Computed values

| Compound | Symmetry | Functional | Logarithmic average phonon frequency ω_log [meV] | London magnetic penetration depth of the defect-free crystal [nm] | Clean-limit coherence length [nm] | λ_ep⟨(ħω)²⟩ [meV²] |
|---|---|---|---|---|---|---|
| Ba2AuIn5 | Amm2 | DFT-PBEsol | 6.5 | 72 | 1371 | 37 |